Simulation summary

Within DFT-r2SCAN, InFeTa2O8 (space group Cm) is found to have a formation energy of -2.53 eV per atom.
Within rVV10, La2Se3 (lanthanum(III) selenide) (space group Fddd) (remark: doubtful: it includes the strain energy of another functional's geometry) is found to have a formation energy of -1.92 eV per atom. Experimentally, La2Se3 (cubic, I-43d) has a formation enthalpy of -1.934 eV/atom (298 K).